Computed values

Within r2SCAN meta-GGA, Al4SiO8 in P-1 is found to have a unit cell volume (Z = 2) of 252.5 Å³. Within PET-OMat-S (machine-learned potential), alpha-thorium orthosilicate is found to have a volume of the unit cell (Z = 4) of 329.6 Å³. Ni4In6BiSb in Amm2 was studied in r2SCAN+rVV10, where its unit cell volume equals 446.3 Å³ and its number of atoms in the cell equals 24. Ta6CN5 in P-31m was studied in DFT (PBEsol), where its volume of the conventional unit cell (Z = 1) equals 125.9 Å³. Within r2SCAN+rVV10, NaBiH2F8 in P-1 is found to have a unit-cell volume of 150.7 Å³ and a number of formula units Z of 1. zincblende zinc sulphide in F-43m was studied in vdW-DF-cx, where its volume of the unit cell (8 atoms) equals 155.2 Å³. SrHg2Al2 in Fmmm was studied in HSE06 hybrid DFT, where its conventional cell volume equals 471.7 Å³ and its number of formula units Z equals 4. Y6P2TeS3 in C2/m was studied in r2SCAN meta-GGA, where its volume of the conventional unit cell equals 554.9 Å³, its number of formula units Z equals 2 and its volume per atom equals 23.12 Å³.